First-principles data

Q: What does r²SCAN give for C11b TaNi2?
A: The bare Drude plasma energy is 4.25 eV, the lowest principal unscreened plasma frequency is 3.83 eV, the lowest plasmon energy is 16.97 eV, the onset of interband transitions is 0.36 eV, the solar absorptance αs (opaque) is 49 % and the T_vis of a 10 nm film is 16 %.

Q: What does r²SCAN give for CaTi2Pt2 (space group I4/mmm)?
A: The bare Drude plasma energy is 3.02 eV, the lowest principal unscreened plasma frequency is 2.88 eV, the lowest plasmon energy is 10.15 eV, the solar absorptance αs (opaque) is 50 %, the T_vis of a 10 nm film is 32 % and the hyperbolic window width is 0.00 eV.

Task: estimate the r²SCAN result for Pd9Sn2Sb (space group P4/mmm).
Answer: bare Drude plasma energy 3.00 eV, lowest principal unscreened plasma frequency 2.61 eV, lowest plasmon energy 21.21 eV, −Re(ε)/Im(ε) at a wavelength of 633 nm 0.29, solar absorptance αs (opaque) 36 % and T_vis of a 10 nm film 16 %

Task: estimate the r²SCAN result for Zr2Ir5Sn (space group Pbam).
Answer: bare Drude plasma energy 2.66 eV, lowest principal unscreened plasma frequency 1.93 eV, lowest plasmon energy 13.92 eV, solar absorptance αs (opaque) 45 %, T_vis of a 10 nm film 14 % and hyperbolic window width 0.00 eV

Task: estimate the r²SCAN result for LaMg2InSn (space group Cmcm).
Answer: bare Drude plasma energy 3.13 eV, lowest principal unscreened plasma frequency 2.94 eV, lowest plasmon energy 12.04 eV, −Re(ε)/Im(ε) at a wavelength of 633 nm 0.37, solar absorptance αs (opaque) 36 % and T_vis of a 10 nm film 20 %

Q: What does r²SCAN give for Zr2NbPt (space group P4/mmm)?
A: The bare Drude plasma energy is 5.38 eV, the lowest principal unscreened plasma frequency is 4.51 eV, the lowest plasmon energy is 10.93 eV, the −Re(ε)/Im(ε) at a wavelength of 633 nm is 0.31, the solar absorptance αs (opaque) is 35 % and the T_vis of a 10 nm film is 20 %.

Q: What does r²SCAN give for LaZrTaIr2 (space group I-4m2)?
A: The bare Drude plasma energy is 4.03 eV, the lowest principal unscreened plasma frequency is 2.87 eV, the lowest plasmon energy is 13.12 eV, the solar absorptance αs (opaque) is 47 %, the T_vis of a 10 nm film is 24 % and the hyperbolic window width is 0.00 eV.

Q: What does r²SCAN give for Ca4Cd3In (space group I4/mmm)?
A: The bare Drude plasma energy is 5.34 eV, the lowest principal unscreened plasma frequency is 5.20 eV, the lowest plasmon energy is 10.17 eV, the −Re(ε)/Im(ε) at a wavelength of 633 nm is 0.23, the solar absorptance αs (opaque) is 32 % and the T_vis of a 10 nm film is 35 %.

Q: What does r²SCAN give for BaAu11Al (space group C2/m)?
A: The bare Drude plasma energy is 4.61 eV, the lowest principal unscreened plasma frequency is 3.86 eV, the −Re(ε)/Im(ε) at a wavelength of 633 nm is 0.81, the solar absorptance αs (opaque) is 32 %, the T_vis of a 10 nm film is 34 % and the hyperbolic window width is 0.00 eV.

Q: What does r²SCAN give for Fe4Ni3 (space group P6/mmm)?
A: The bare Drude plasma energy is 5.86 eV, the lowest principal unscreened plasma frequency is 5.79 eV, the lowest plasmon energy is 9.37 eV, the −Re(ε)/Im(ε) at a wavelength of 633 nm is 0.22, the solar absorptance αs (opaque) is 34 % and the T_vis of a 10 nm film is 18 %.

Task: estimate the r2SCAN+rVV10 result for SbTe3 (space group P4/mmm).
Answer: bare Drude plasma energy 9.88 eV, lowest principal unscreened plasma frequency 9.71 eV, lowest plasmon energy 5.50 eV, −Re(ε)/Im(ε) at a wavelength of 633 nm 6.1, solar absorptance αs (opaque) 6 % and T_vis of a 10 nm film 25 %

Q: What does r²SCAN give for elemental manganese (space group I4/mmm)?
A: The bare Drude plasma energy is 5.94 eV, the lowest plasmon energy is 6.32 eV, the solar absorptance αs (opaque) is 47 %, the T_vis of a 10 nm film is 44 % and the mean imaginary part of the interband dielectric function from 800 to 2500 nm is 4.7.